- Li2Ni2TiO5 in C2: harmonic phonons (r2SCAN+U, with PBEsol+U's Born charges) vibrational entropy at 298 K by r2SCAN+U 164 J/(mol K), lowest phonon among the waves that double the cell (negative if imaginary) by r2SCAN+U 52 cm⁻¹, ratio of the lowest phonon gap's upper edge to its lower (1 if there is no gap) by r2SCAN+U 1, highest phonon at Γ without the LO shift by r2SCAN+U 747 cm⁻¹, most imaginary phonon (negative, or 0 if there is none) by r2SCAN+U 0 cm⁻¹, lowest optical phonon at Γ (negative if imaginary) by r2SCAN+U 102 cm⁻¹
- MnNi₃O₄ in C2/m: harmonic phonons (r2SCAN+U, with PBEsol+U's Born charges) vibrational entropy at 298 K by r2SCAN+U 156.0 J/(mol K), lowest phonon among the waves that double the cell (negative if imaginary) by r2SCAN+U 112 cm⁻¹, ratio of the lowest phonon gap's upper edge to its lower (1 if there is no gap) by r2SCAN+U 1, highest phonon at Γ without the LO shift by r2SCAN+U 532 cm⁻¹, most imaginary phonon (negative, or 0 if there is none) by r2SCAN+U 0 cm⁻¹, lowest optical phonon at Γ (negative if imaginary) by r2SCAN+U 166 cm⁻¹
- MgCrF6 in R-3: harmonic phonons (r2SCAN+U, with PBE+U's Born charges) vibrational entropy at 298 K by r2SCAN+U 165.6 J/(mol K), lowest phonon among the waves that double the cell (negative if imaginary) by r2SCAN+U 81 cm⁻¹, ratio of the lowest phonon gap's upper edge to its lower (1 if there is no gap) by r2SCAN+U 1.04, highest phonon at Γ without the LO shift by r2SCAN+U 654 cm⁻¹, most imaginary phonon (negative, or 0 if there is none) by r2SCAN+U 0 cm⁻¹, lowest optical phonon at Γ (negative if imaginary) by r2SCAN+U 119 cm⁻¹
- double perovskite MoCoBa₂O₆: harmonic phonons (r2SCAN+U, with PBE+U's Born charges) vibrational entropy at 298 K by r2SCAN+U 231 J/(mol K), lowest phonon among the waves that double the cell (negative if imaginary) by r2SCAN+U 81 cm⁻¹, ratio of the lowest phonon gap's upper edge to its lower (1 if there is no gap) by r2SCAN+U 1.08, highest phonon at Γ without the LO shift by r2SCAN+U 773 cm⁻¹, most imaginary phonon (negative, or 0 if there is none) by r2SCAN+U 0 cm⁻¹, lowest optical phonon at Γ (negative if imaginary) by r2SCAN+U 120 cm⁻¹
- CrF3 in R-3c: harmonic phonons (r2SCAN+U, with PBE+U's Born charges) vibrational entropy at 298 K by r2SCAN+U 76.8 J/(mol K), lowest phonon among the waves that double the cell (negative if imaginary) by r2SCAN+U 103 cm⁻¹, ratio of the lowest phonon gap's upper edge to its lower (1 if there is no gap) by r2SCAN+U 1.02, highest phonon at Γ without the LO shift by r2SCAN+U 643 cm⁻¹, most imaginary phonon (negative, or 0 if there is none) by r2SCAN+U 0 cm⁻¹, lowest optical phonon at Γ (negative if imaginary) by r2SCAN+U 160 cm⁻¹ [lab value: standard entropy 94.1 J/(mol K) (hexagonal, 298 K)]
- CrCuF₆ in R3̄: harmonic phonons (r2SCAN+U, with PBE+U's Born charges) vibrational entropy at 298 K by r2SCAN+U 160.0 J/(mol K), lowest phonon among the waves that double the cell (negative if imaginary) by r2SCAN+U 99 cm⁻¹, ratio of the lowest phonon gap's upper edge to its lower (1 if there is no gap) by r2SCAN+U 1, highest phonon at Γ without the LO shift by r2SCAN+U 534 cm⁻¹, most imaginary phonon (negative, or 0 if there is none) by r2SCAN+U 0 cm⁻¹, lowest optical phonon at Γ (negative if imaginary) by r2SCAN+U 170 cm⁻¹
- CuNiF6 in R-3: r2SCAN+U, harmonic vibrational entropy at 298 K by r2SCAN+U 166.4 J/(mol K), lowest phonon among the waves that double the cell (negative if imaginary) by r2SCAN+U 88 cm⁻¹, ratio of the lowest phonon gap's upper edge to its lower (1 if there is no gap) by r2SCAN+U 1, highest phonon at Γ without the LO shift by r2SCAN+U 586 cm⁻¹, most imaginary phonon (negative, or 0 if there is none) by r2SCAN+U 0 cm⁻¹, lowest optical phonon at Γ (negative if imaginary) by r2SCAN+U 150 cm⁻¹
- CoAs₂O₆ in P3̄1m: harmonic phonons (r2SCAN+U, with PBE+U's Born charges) vibrational entropy at 298 K by r2SCAN+U 129.6 J/(mol K), lowest phonon among the waves that double the cell (negative if imaginary) by r2SCAN+U 89 cm⁻¹, ratio of the lowest phonon gap's upper edge to its lower (1 if there is no gap) by r2SCAN+U 1, highest phonon at Γ without the LO shift by r2SCAN+U 742 cm⁻¹, most imaginary phonon (negative, or 0 if there is none) by r2SCAN+U 0 cm⁻¹, lowest optical phonon at Γ (negative if imaginary) by r2SCAN+U 178 cm⁻¹